First-principles data

Q: What does r2SCAN give for CoSr2BaSi2O8 (P-3m1, #164)?
A: The unit cell volume is 184.3 Å³ and the number of formula units Z is 1.

Q: What does r2SCAN give for SnMgSm2O6 (P21/c, #14)?
A: The unit cell volume (20 atoms) is 247.4 Å³.

Task: estimate the r2SCAN result for KHBr2 (R-3m, #166).
Answer: unit cell volume (hexagonal axes, Z = 3) 437.1 Å³

Task: estimate the PBEsol result for WIn6O12 (R-3, #148).
Answer: unit cell volume (hexagonal axes) 700.4 Å³ and number of atoms in the cell 57

Task: estimate the r2SCAN+U result for MgCoF6 (R-3).
Answer: unit cell volume (hexagonal axes) 268.6 Å³, number of formula units Z 3 and volume per atom 11.19 Å³

Task: estimate the r2SCAN result for Zn6Rh (Fm-3m, #225).
Answer: unit cell volume 416.6 Å³, number of formula units Z 4 and volume per atom 14.88 Å³

Q: What does r2SCAN give for Sn4Ti6Hf (R-3m, #166)?
A: The unit cell volume (hexagonal axes) is 631.2 Å³, the number of formula units Z is 3 and the volume per atom is 19.13 Å³.

Q: What does RPBE give for defect chalcopyrite ZnGa2Se4 (I-4)?
A: The unit cell volume is 368.9 Å³, the number of formula units Z is 2 and the volume per atom is 26.35 Å³.

Q: What does r2SCAN give for Mn3V2Ge (Cmmm, #65)?
A: The unit cell volume (12 atoms) is 166.4 Å³ and the volume per atom is 13.87 Å³.

Task: estimate the r2SCAN result for PdCuK2F6 (I4/mmm, #139).
Answer: unit cell volume (20 atoms) 285.8 Å³

Task: estimate the r2SCAN+rVV10 result for Ta3W2Sb (P4/nmm).
Answer: unit cell volume 223.4 Å³ and number of formula units Z 2

Task: estimate the r2SCAN+D3(BJ)-ATM+SOC result for BiAg3K3P (R3m, #160).
Answer: unit cell volume (hexagonal axes) 683.3 Å³, number of formula units Z 3 and volume per atom 28.47 Å³

Task: estimate the r2SCAN result for PtRh2Nb3 (P4/mmm, #123).
Answer: unit cell volume 94.80 Å³, number of formula units Z 1 and volume per atom 15.80 Å³

Task: estimate the HSE06 result for V7Ta (I4/mmm, #139).
Answer: unit cell volume 219.4 Å³ and number of atoms in the cell 16

Q: What does PET-OMat-S (machine-learned potential) give for Hf5InN4 (C2/m, #12)?
A: The unit cell volume (20 atoms) is 286.9 Å³.

Q: What does LDA give for RbCuS (P63/mmc)?
A: The unit cell volume is 130.1 Å³ and the number of atoms in the cell is 6.

Q: What does r2SCAN+rVV10 give for Bi5NbO16As2 (P2, #3)?
A: The unit cell volume (24 atoms) is 317.5 Å³.

Q: What does PBEsol give for MnTlCs2Cl6 (Fm-3m, #225)?
A: The unit cell volume is 1178 Å³, the number of atoms in the cell is 40 and the volume per atom is 29.44 Å³.

Q: What does PET-OMAD-S+D3(BJ) (machine-learned potential) give for Bi2SeTe2 (R3m)?
A: The unit cell volume (hexagonal axes, 15 atoms) is 445.7 Å³ and the volume per atom is 29.71 Å³.

Task: estimate the r2SCAN result for Mn4Rb3F12 (Im-3m, #229).
Answer: unit cell volume (38 atoms) 568.5 Å³ and volume per atom 14.96 Å³

Q: What does PET-MAD-S 1.6 (machine-learned potential) give for Al2TlKF8 (Cmmm, #65)?
A: The unit cell volume is 319.9 Å³, the number of atoms in the cell is 24 and the volume per atom is 13.33 Å³.

Q: What does r2SCANh give for Bi3NbBa3O (Pnma, #62)?
A: The unit cell volume is 1226 Å³ and the number of formula units Z is 4.

Task: estimate the r2SCAN+U result for SrLaCuOsO6 (P1).
Answer: unit cell volume (Z = 1) 124.4 Å³ and volume per atom 12.44 Å³

Q: What does r2SCAN give for Mo2TaHfGe2 (P4mm, #99)?
A: The unit cell volume (Z = 1) is 100.1 Å³.